When triclinic BaAg₂OsBr₈ (P1̄, triclinic) is calculated with r2SCAN+rVV10, the magnitude of the Os spin magnetic moment with spin-orbit coupling is 1.00 Bohr magnetons.
We ran r2SCAN+rVV10 on trigonal BaCaNi₃ (P3m1, trigonal) and found that its volume magnetization μ_0M is 0.045 T and its spin polarization ratio at the Fermi level is -38 %.
We ran r2SCAN on tetragonal Ni₂InAl (P4/mmm, tetragonal) and found that its compression modulus is 152 GPa.
We ran r2SCAN on monoclinic Rb₂NaNpO₄ (P2/m, monoclinic) and found that its CBM effective mass is 11.00 m₀.